YInSe3 [P3m1]; LDA; unit cell volume (5 atoms): 135.8 Å³; volume per atom: 27.17 Å³